DFT results

W substituting for Hf (site 3 of 3) in Hf3NbMo2N6 in R3 (1 in 12) was studied in AM05 (remark: doubtful: it includes the strain energy of another functional's geometry), where its substitution energy E_sub equals 2.29 eV.
FeN4 (iron tetranitride) in P-1 was studied in PBEsol+DMFT, where its largest lasting magnetic moment of any d shell in the paramagnetic regime equals 0.267 μ_B, its maximum equal-time d-shell moment equals 1.333 μ_B and its mass enhancement m*/m equals 1.445.
Within MACE-MPA-0+D3(BJ) (machine-learned potential), Ca3GeO in Imma ((001) plane strained biaxially by +0.75%) (remark: without LO-TO splitting) is found to have a maximum zone-center phonon frequency (no LO-TO splitting) of 357 cm⁻¹.
BaPbNb2O6 in P4/mmm was studied in PBEsol, where its cell volume per atom equals 13.3 Å³ per atom.
Within HSE06, the point defect C_{O} in Hf33.33O66.67 glass (site average) (remark: this method missed its lab check; a learned potential made the glass) is found to have a vertical (Franck–Condon) -1 → 0 transition level above the VBM of 1.41 eV, a vertical trap depth below the conduction band edge for q = -1 → 0 of 4.21 eV, a vertical (Franck–Condon) -1 → -2 transition level above the VBM of 4.28 eV, a vertical trap depth below the conduction band edge for q = -1 → -2 of 1.34 eV, a vertical (Franck–Condon) -2 → -1 transition level above the VBM of 2.17 eV and a vertical trap depth below the conduction band edge for q = -2 → -1 of 3.44 eV.
Cu5InSi in P4/mmm was studied in r2SCAN, where its Fermi-level density of states equals 0.30 per eV per atom.
pseudowollastonite-type strontium metasilicate (11-1) (terminated by half a layer of O, with SiO, half a layer of O and Sr beneath, from the bulk band edges) was studied in r2SCAN, where its E_vac − E_CBM equals 1.80 eV.
Within r²SCAN+rVV10, RaPuCl6 in R-3 is found to have an in-plane (ab) hole effective mass of 28 m₀ and a hole effective mass along c of 6.1 m₀.